Task: estimate the r²SCAN result for AcRu₂Si₂ in I4/mmm.
Answer: unit-cell volume (10 atoms) 189.8 Å³

Q: What does r²SCAN give for Y3InAs2Te2 in P63/mmc?
A: The unit-cell volume is 458.6 Å³, the number of formula units Z is 2 and the volume per atom is 28.66 Å³.

Q: What does PET-MAD-S 1.6 (machine-learned potential) give for InBNP in P3m1?
A: The unit-cell volume (Z = 1) is 55.41 Å³.

Task: estimate the r²SCAN result for Pb2TiSnO6 in P4/mmm.
Answer: unit-cell volume (10 atoms) 128.0 Å³

Q: What does PBE give for Au₂AgPd in P-6m2?
A: The unit-cell volume (4 atoms) is 68.80 Å³.

Task: estimate the PBE result for CaAgAs in P-62m.
Answer: unit-cell volume (9 atoms) 196.4 Å³

Task: estimate the PET-OMAD-S (machine-learned potential) result for RuPSe in P2₁/c.
Answer: unit-cell volume 192.3 Å³, number of atoms in the cell 12 and volume per atom 16.03 Å³

Q: What does PBEsol give for PbSnO3 in Amm2?
A: The unit-cell volume (Z = 2) is 138.0 Å³.

Q: What does r²SCAN give for Sc₄Ti₄TeO₁₆ in P-1?
A: The unit-cell volume is 626.0 Å³ and the number of formula units Z is 2.

Task: estimate the r²SCAN result for indium(I) selenide (In₂Se) in P-3m1.
Answer: unit-cell volume 82.38 Å³, number of formula units Z 1 and volume per atom 27.46 Å³

Task: estimate the PBEsol result for AuSbS₂ in P3m1.
Answer: unit-cell volume (Z = 1) 100.7 Å³

Q: What does MACE-MPA-0 (machine-learned potential) give for LaYSc₂O₆ in P4/mmm?
A: The unit-cell volume is 132.4 Å³ and the number of formula units Z is 1.

Task: estimate the r²SCAN result for CrRh in P4/mmm.
Answer: unit-cell volume (Z = 1) 25.20 Å³

Q: What does r²SCAN give for Cs₄PrDy₂BiSeS₇ in P3m1?
A: The unit-cell volume (Z = 1) is 488.0 Å³ and the volume per atom is 30.50 Å³.

Q: What does PET-MAD-S 1.6 (machine-learned potential) give for CuSn₂ in Pnma?
A: The unit-cell volume is 256.6 Å³, the number of formula units Z is 4 and the volume per atom is 21.39 Å³.

Q: What does mBEEF give for Ta₂PdAuAl₂ in C2/m?
A: The unit-cell volume (Z = 2) is 185.3 Å³.